r2SCAN run on HfZrO4 (space group I41md) finished: calculated Eg (nonpolar reference) = 3.98 eV
r2SCAN run on Ac₃Cu₂RhO₉ (space group C2/m) finished: distance to the convex hull = 22 meV/atom, energy of cohesion = 5.57 eV per atom, crystal density = 9.35 g/cm³, DFT+SOC formation energy = -2.277 eV per atom
r2SCAN run on Pd₃PtGa (space group Pnma) finished: D(EF) = 0.77 per eV per atom
PET-MAD-S 1.6 (machine-learned potential) run on Ge₄SnSSe₄ (space group R3m), +2.25% strain along [11̄00], no Poisson relaxation (remark: without LO-TO splitting) finished: highest phonon wavenumber at q = 0 (without LO–TO splitting) = 256 cm⁻¹